First-principles data

NiTb3Si2 (Pnma, orthorhombic) by r2SCAN → plasma frequency 1.39 eV, rms Fermi velocity 2.07 ×10⁵ m/s, resistivity times mean free path 57.6 ×10⁻¹⁶ Ω m², lowest plasma frequency 1.16 eV, highest plasma frequency 1.73 eV, resistivity times mean free path along best axis 37.7 ×10⁻¹⁶ Ω m²
AlGa2Mg2 (P4/mbm, tetragonal) by r2SCAN → plasma frequency 7.27 eV, rms Fermi velocity 10.7 ×10⁵ m/s, resistivity times mean free path 10.4 ×10⁻¹⁶ Ω m², lowest plasma frequency 7.03 eV, highest plasma frequency 7.71 eV, resistivity times mean free path along best axis 9.80 ×10⁻¹⁶ Ω m²
Sn5Pt2Ca5 (C2/m, monoclinic) by r2SCAN → plasma frequency 3.35 eV, rms Fermi velocity 4.61 ×10⁵ m/s, resistivity times mean free path 22.2 ×10⁻¹⁶ Ω m², lowest plasma frequency 2.92 eV, highest plasma frequency 3.84 eV, resistivity times mean free path along best axis 17.3 ×10⁻¹⁶ Ω m²
SnGa6Mg2 (Imm2, orthorhombic) by r2SCAN → plasma frequency 5.73 eV, rms Fermi velocity 8.72 ×10⁵ m/s, resistivity times mean free path 14.0 ×10⁻¹⁶ Ω m², lowest plasma frequency 4.76 eV, highest plasma frequency 6.61 eV, resistivity times mean free path along best axis 11.0 ×10⁻¹⁶ Ω m²
Cu3Pt (I4/mmm, tetragonal) by r2SCAN → plasma frequency 6.57 eV, rms Fermi velocity 8.22 ×10⁵ m/s, resistivity times mean free path 9.57 ×10⁻¹⁶ Ω m², lowest plasma frequency 6.46 eV, highest plasma frequency 6.79 eV, resistivity times mean free path along best axis 8.54 ×10⁻¹⁶ Ω m²
Rh5Nb4Mg (P4/mmm, tetragonal) by r2SCAN → plasma frequency 6.08 eV, rms Fermi velocity 5.29 ×10⁵ m/s, resistivity times mean free path 7.42 ×10⁻¹⁶ Ω m², lowest plasma frequency 5.30 eV, highest plasma frequency 6.43 eV, resistivity times mean free path along best axis 6.60 ×10⁻¹⁶ Ω m²
CoFe4 (R-3m, rhombohedral) by r2SCAN → plasma frequency 5.93 eV, rms Fermi velocity 6.65 ×10⁵ m/s, resistivity times mean free path 11.3 ×10⁻¹⁶ Ω m², lowest plasma frequency 5.76 eV, highest plasma frequency 6.02 eV, resistivity times mean free path along best axis 10.7 ×10⁻¹⁶ Ω m²
Zn2EuSi2 (I4/mmm, tetragonal) by r2SCAN → plasma frequency 3.52 eV, rms Fermi velocity 6.31 ×10⁵ m/s, resistivity times mean free path 27.9 ×10⁻¹⁶ Ω m², lowest plasma frequency 3.04 eV, highest plasma frequency 3.74 eV, resistivity times mean free path along best axis 25.8 ×10⁻¹⁶ Ω m²
K2AgI4 (P21/m) by r2SCAN+rVV10 → plasma frequency 2.55 eV, rms Fermi velocity 10.3 ×10⁵ m/s, resistivity times mean free path 77.4 ×10⁻¹⁶ Ω m², lowest plasma frequency 0.04 eV, highest plasma frequency 4.42 eV, resistivity times mean free path along best axis 25.8 ×10⁻¹⁶ Ω m²
Sc3Hf4TaN8 (R-3m) by r2SCAN → plasma frequency 6.04 eV, rms Fermi velocity 8.11 ×10⁵ m/s, resistivity times mean free path 11.4 ×10⁻¹⁶ Ω m², lowest plasma frequency 5.80 eV, highest plasma frequency 6.50 eV, resistivity times mean free path along best axis 10.0 ×10⁻¹⁶ Ω m²
YSc2MgRh4 (R-3m) by r2SCAN → plasma frequency 4.89 eV, rms Fermi velocity 7.32 ×10⁵ m/s, resistivity times mean free path 15.9 ×10⁻¹⁶ Ω m², lowest plasma frequency 4.81 eV, highest plasma frequency 5.03 eV, resistivity times mean free path along best axis 15.0 ×10⁻¹⁶ Ω m²
MnPt3 (I4/mmm) by r2SCAN → plasma frequency 3.56 eV, rms Fermi velocity 3.44 ×10⁵ m/s, resistivity times mean free path 14.9 ×10⁻¹⁶ Ω m², lowest plasma frequency 1.61 eV, highest plasma frequency 4.21 eV, resistivity times mean free path along best axis 10.9 ×10⁻¹⁶ Ω m²